Computed values

1. C10H12O8 (P-1), at 1.5 GPa: r2SCAN+D3(BJ) longest distance from C to its first shell of neighbours 1.494 Å, change in volume -8.492 %